Simulation summary

HfRh (#221) / AM05 / magnetic moment 0.00 μB per formula unit
FeNi5Ge2 (I41/amd) / r2SCAN / magnetic moment per formula unit 3.59 μB
Ti6MnCu4Cd2 (#139) / r2SCAN / magnetic moment 0.00 μB per formula unit
Mn2FePtNi4 (Cmmm) / r2SCAN+rVV10 (remark: another spin order may be lower) / magnetic moment 13.62 μB/formula unit